Compound; Space group; System; Theory; δIS (Sn, rel. to CaSnO3 or SnO2) [mm/s]; tin quadrupole splitting Δ [mm/s]; EFG tensor eigenvalue Vzz for Sn [×10²¹ V/m²]; tin electric field gradient (EFG) asymmetry parameter
SnBi6Se10; R-3m; tin-119 Mössbauer spectra; r2SCAN+rVV10; 3.74; 0.01; -0.113; 0.00